First-principles data

Calculations on neutral interstitial Au in intermetallic Pd3Au8 (C2/m, No. 12) (33-atom cell) with GGA-PBEsol yield an electronic DOS in a window of about ±0.4 eV centered on the Fermi energy of 0.352 states/eV per atom.

Calculations on the calcium silver selenide CaAg2Se4 (I41/a, No. 88) (at 1 GPa) with r²SCAN-L yield an electronic DOS in a window of about ±0.4 eV centered on the Fermi energy of 0.354 states/eV per atom.

With HSE, we obtain for a neutral Si monovacancy (10-fold site) in ordered Hf0.5Ti0.5V4Si3 (C2, No. 5) (32-atom cell) an electronic DOS in a window of about ±0.4 eV centered on the Fermi energy of 0.534 states/eV per atom.

Calculations on neutral antisite Pt on the Au sublattice in intermetallic PtPd3Au2 (P4/mmm, No. 123) (24-atom cell) with r²SCAN+SOC yield an electronic DOS in a window of about ±0.4 eV centered on the Fermi energy of 1.058 states/eV per atom.

Calculations on LaFe3O4 (Pm-3n) (on the lattice of LaAg3O4) with HSE yield an electronic DOS in a window of about ±0.4 eV centered on the Fermi energy of 0.313 states/eV per atom, an electron spin polarization in an energy window around E_F of -69.14 % and a max. atomic spin moment m_s of 3.581 μB.

With DFT-LDA, we obtain for Ag3Te6BrCl2 (P1, No. 1) an electronic DOS in a window of about ±0.4 eV centered on the Fermi energy of 0.260 states/eV per atom.

With HSE, we obtain for a substitutional Br impurity at the O site (4-fold site) in orthorhombic TiLaO3 (Pnma, No. 62) (1 in 24) (remark: doubtful: the cell isn't fully relaxed) an electronic DOS in a window of about ±0.4 eV centered on the Fermi energy of 0.219 states/eV per atom.

With EV93, we obtain for Ti7Sn4 (R-3m) an electronic DOS in a window of about ±0.4 eV centered on the Fermi energy of 1.008 states/eV per atom.

Calculations on intermetallic YbHg2 (P6/mmm, No. 191) with GGA-PBEsol (remark: doubtful: the average over energy may be far from the value at the Fermi level itself, and can even change the other way) yield an electronic DOS in a window of about ±0.4 eV centered on the Fermi energy of 3.961 states/eV per atom.

Calculations on a substitutional S impurity at the N site (site 6 of 8) in zirconium tantalum niobium nitride ZrTa4Nb3N8 (P3m1, No. 156) (3.12% S) with r²SCAN yield an electronic DOS in a window of about ±0.4 eV centered on the Fermi energy of 0.210 states/eV per atom.

With GGA-PBEsol, we obtain for intermetallic Ba4Zn5Bi (C2/m, No. 12) an electronic DOS in a window of about ±0.4 eV centered on the Fermi energy of 0.717 states/eV per atom, an isotropic shear modulus μ (Hill approximation) of 12.68 GPa, an E_VRH of 32.61 GPa, an ω_max(Γ) of the simulation cell of 173.4 cm^-1, a VRH Poisson's ratio of 0.286 and a longitudinal sound speed in the polycrystalline material of 2.616 km s⁻¹.

With HSE, we obtain for TaPTe (C2/m, No. 12) an electronic DOS in a window of about ±0.4 eV centered on the Fermi energy of 0.319 states/eV per atom.